First-principles data

| Formula | Space group | System | Functional | Result |
|---|---|---|---|---|
| rhombohedral Sc$_{3}$Pt$_{4}$In | #166 | - | r²SCAN | real permittivity ε′ at 633 nm -6.8; optical dielectric constant (imaginary part, 633 nm) 8.1 |
| CuAuO2 | P63/mmc | - | r²SCAN | DOS at the Fermi level (SOC included) 0.32 per eV per atom |
| rhombohedral Ba$_{3}$Ho$_{4}$O$_{9}$ | #155 | - | r²SCAN | density of states effective mass for electrons 0.81 m₀; N$_{C}$ (300 K) 1.8e+19 cm^-3; E$_{CB2}$ − E$_{CB1}$ 0.95 eV; hole effective mass 3.2 m₀; density of states effective mass of holes 3.5 m₀; 300 K effective density of valence-band states N$_{V}$ 1.6e+20 cm^-3 |
| rhombohedral Sr$_{3}$Ca$_{3}$SnS$_{8}$ | #166 | Sb$_{\mathrm{Ca}}$, 1 of 6 replaced | HSE | calculated width of the largest electronic gap close to E$_{F}$ 1.163 eV; calculated HOMO-LUMO gap 0.000 eV |